Simulation summary

According to r²SCAN+rVV10, 2D layered perovskite Cs3Sb2I9 has an electron effective mass of 0.28 m₀.
At the DFT (r2SCAN) level, Hg2Mg3Se4Te [Imm2, #44] shows an electron effective mass of 0.13 m₀.
At the r²SCAN+U level, Mn2Fe3W(PO4)6 [R3, #146] shows an electron effective mass of 20.00 m₀.
According to N12, MgLi2SiS4 [I-42m] has an electron effective mass of 0.55 m₀.
According to r²SCAN+rVV10, C3H5CdCl3N2 [C2/c, #15] has an electron effective mass of 5.50 m₀.
According to r²SCAN+rVV10, C13H17NO [P21, #4] has an electron effective mass of 7.00 m₀.
According to DFT (r2SCAN), Na2CuP4O12 [C2/c, #15] has an electron effective mass of 31.00 m₀.
According to r²SCAN+rVV10, Ca11InSb9 [Iba2, #45] has an electron effective mass of 1.50 m₀.
According to DFT (r2SCAN), BiNbO4 [C2, #5] has an electron effective mass of 1.40 m₀.
At the DFT (r2SCAN) level, HfGeS4 [I41/a] shows an electron effective mass of 0.26 m₀.
At the hybrid DFT (HSE06) level, Cs3Tl2GaO6 [C2/m, #12] ((010)-plane biaxial strain: +1.5%) shows an electron effective mass of 0.30 m₀.
According to r²SCAN+rVV10, C8H5NiS5 [P21, #4] has an electron effective mass of 12.00 m₀.
At the r²SCAN+rVV10 level, C16H20Cl2NiO10 [P-1, #2] shows an electron effective mass of 30.00 m₀.
At the r²SCAN+U level, perovskite GdTiO3 shows an electron effective mass of 3.10 m₀.
At the r²SCAN+U level, Na2CaVCl6 [R3, #146] shows an electron effective mass of 5.20 m₀.
At the DFT (r2SCAN) level, Fe2Al3Ga [C2] (remark: doubtful) shows an electron effective mass of 3.18 m₀.
At the mTASK level, BeCN2 [I-4m2, #119] shows an electron effective mass of 0.65 m₀.
According to DFT (r2SCAN), Sr2Ru3O10 [P-1, #2] has an electron effective mass of 4.60 m₀.
According to DFT (r2SCAN), BaSrTaN3 [C2/c, #15] has an electron effective mass of 0.64 m₀.
At the DFT (r2SCAN) level, Sn3Si2GeN8 [Cm, #8] shows an electron effective mass of 0.25 m₀.
According to DFT (PBEsol), θ-Al2O3 has an electron effective mass of 0.37 m₀.
According to DFT (r2SCAN), Rb3La3PuO8 [R-3m, #166] has an electron effective mass of 9.70 m₀.
At the DFT (r2SCAN) level, CaAlCmO4 [I4mm, #107] shows an electron effective mass of 0.88 m₀.
At the r²SCAN+rVV10 level, Rb6H4S [Cmcm, #63] shows an electron effective mass of 1.50 m₀.